{"compound": "ScGaO₃", "space_group": "C2/m, No. 12", "method": "r2SCAN meta-GGA", "ρ_calc [g/cc]": 4.58, "E_hull (compound itself excluded from the hull) [meV/atom]": 1, "atomization energy per atom [eV/atom]": 6.02}